{"compound": "CaGeC", "space_group": "P4/nmm, #129", "method": "GGA-PBEsol", "resistivity times mean free path, ρλ (in the basal plane) [10⁻¹⁶ Ω m²]": 25.90, "resistivity times mean free path, ρλ (along c) [10⁻¹⁶ Ω m²]": 28.39, "Poisson's ratio (Hill average)": 0.220, "longitudinal speed of sound in a polycrystal [km/s]": 5.475, "transverse speed of sound in a polycrystal [km/s]": 3.280, "elastic Debye temperature [K]": 418.4}
{"compound": "MgYAu2Cd2", "space_group": "P-3m1", "method": "MS-PBEl", "volume [Å³ per atom]": 21.2}
{"compound": "MgZnSe2", "space_group": "Pmn2_1, #31", "system": "at 600 K", "method": "r2SCAN+rVV10", "lattice thermal conductivity [W/(m K)]": 5.6, "isotopically pure lattice thermal conductivity [W/(m K)]": 5.7, "lattice thermal conductivity in 100 nm grains [W/(m K)]": 3.5, "lattice thermal diffusivity [mm²/s]": 3.3, "isochoric heat capacity [MJ/(m³ K)]": 1.68, "heat capacity weighted anharmonic linewidth percent of frequency": 2.5}
{"compound": "hexagonal dicobalt germanide", "method": "HSE12", "lowest optical phonon at the zone centre (negative if imaginary) [cm⁻¹]": 67.29}
{"compound": "Rb3Y3NpTe8", "space_group": "R-3m", "method": "r2SCAN+rVV10 shifted to the HSE06 gap", "calculated onset above band gap [eV]": 0.68, "onset of direct absorption at 10 per μm [eV]": 2.16, "direct absorption at 589 nm [per μm]": 4.5, "efficiency of an ideal solar cell 0.5 μm thick by direct absorption [%]": 17.0}
{"compound": "In3GaSb4", "space_group": "I-42m, #121", "method": "GGA-PBEsol", "formation energy [eV per atom]": -0.08}
{"compound": "KNa3S2", "space_group": "P-4m2", "method": "GGA-PBEsol", "mean electron effective mass [electron masses]": 0.30}
{"compound": "SrAl4", "space_group": "I4/mmm, #139", "system": "dilute Ru impurity", "method": "r²SCAN", "remark": "it replaces Al", "heat of solution at saturation [eV]": 0.97, "change of volume [Å³ per solute atom]": -13.1, "strongest binding with a neighbouring vacancy [eV]": 0.01}
{"compound": "a-HfSiO4 with a Hf3Ti metal gate", "method": "r²SCAN", "remark": "a learned potential made the glass; this method failed a lab check: effective work function on HfO₂", "effective work function [eV]": 3.931}
{"compound": "Tl2CdSnS4", "space_group": "I-42m, #121", "method": "r2SCAN+rVV10", "static dielectric constant": 26.8}
{"compound": "CsLi2TlCl6", "space_group": "Cm, #8", "method": "r2SCAN+rVV10", "mean electron effective mass [electron masses]": 0.70}
{"compound": "Nb2B3(010) (Cmcm)/La2SiO5(100) (P2_1/c) contact", "method": "r2SCAN+rVV10 with HSE06 band edges", "remark": "this method failed a lab check: a barrier's change between two metals on one substrate", "electron barrier [eV]": 1.60, "hole barrier [eV]": 4.64}
{"compound": "zinc-blende gallium bismide", "space_group": "F-43m, #216", "system": "(331) facet", "method": "r2SCAN+rVV10", "surface energy [J/m²]": 0.63}
{"compound": "Ru2HfIn", "space_group": "P4/mmm, #123", "method": "r²SCAN", "field gradient Vzz (Ru) [×10²¹ V/m²]": -4.91, "field gradient's asymmetry (Ru)": 0.23, "quadrupole coupling size (Ru) [MHz]": 54.6, "highest NQR line (Ru) [MHz]": 16.2, "field gradient Vzz (Hf) [×10²¹ V/m²]": -3.65, "field gradient's asymmetry (Hf)": 0.00}
{"compound": "Sn3Se4", "space_group": "C2/m", "system": "(001) surface, 6.2 Å film", "method": "vdW-DF2", "surface ionization energy [eV]": 4.86}
{"compound": "Y2InAl", "space_group": "Amm2, #38", "method": "r²SCAN", "quadrupole coupling size (Al) [MHz]": 3.26, "highest NQR line (Al) [MHz]": 0.944}
{"compound": "TaMo", "space_group": "Amm2, #38", "method": "r²SCAN", "density [g/cm³]": 13.80, "mean distance to the nearest neighbour [Å]": 2.773, "lattice constant a [Å]": 4.544, "lattice constant b [Å]": 6.464, "lattice constant c [Å]": 9.076, "mean distance from the Ta site to its 14 nearest neighbours [Å]": 2.973}
{"compound": "Sb4Se3", "space_group": "R-3m, #166", "system": "p-type conduction", "method": "r2SCAN + spin-orbit coupling", "remark": "The undoped crystal's own electrons and holes change the coefficient by 10 μV/K or more up to 10¹⁹ per cm³ at 300 K, up to 10²⁰ at 600 K and up to 10²⁰ at 900 K, and the second set's often at heavier doping and lower temperature too. Those values, of which some even have their sign reversed, hang on the gap, and on giving electrons and holes the same relaxation time. r2SCAN usually makes a gap too narrow. HSE06 gives these bands a gap of 0.04 eV", "highest power factor over relaxation time (300 K) [×10¹⁰ W/(m K² s)]": 10, "highest power factor over relaxation time (600 K) [×10¹⁰ W/(m K² s)]": 26, "highest power factor over relaxation time (900 K) [×10¹⁰ W/(m K² s)]": 33}
{"compound": "LaIn0.75Lu0.25O3/SrZrO3 heterojunction grown on LaIn0.75Lu0.25O3(001)", "method": "a dielectric-dependent hybrid + spin-orbit coupling", "hole barrier from the first layer into the second [eV]": 0.726, "calculated first layer's gap [eV]": 5.146, "calculated second layer's gap [eV]": 5.907}
{"compound": "Rh7Ga", "space_group": "Fm-3m, #225", "system": "+0.8% uniaxial strain along [001]", "method": "GFN1-xTB (tight binding)", "lowest optical phonon at the zone centre (negative if imaginary) [cm⁻¹]": 108.0}
{"compound": "C8H4O6U", "space_group": "C2/c, #15", "method": "r2SCAN+rVV10", "net magnetic moment [μB per atom]": 0.00}
{"compound": "CH3F2NOS", "space_group": "P-1, #2", "system": "+2% biaxial strain in the (100) plane", "method": "r2SCAN+D3(BJ)", "calculated band gap [eV]": 5.66}
{"compound": "kesterite Cu2CdGeS4", "space_group": "I-4", "method": "r²SCAN", "hole mass (harmonic mean over directions) [m_e]": 0.366, "highest zone-centre vibration of the computed cell [cm⁻¹]": 353.6}
{"compound": "RbGeBr2F", "space_group": "P2_1/m, #11", "method": "r2SCAN+rVV10", "mean electron effective mass [electron masses]": 0.69}